Calculated properties

| Compound | Symmetry | Functional | Formation energy [eV per atom] |
|---|---|---|---|
| Mg2NbPd9 | P4/mmm | r²SCAN | -0.49 |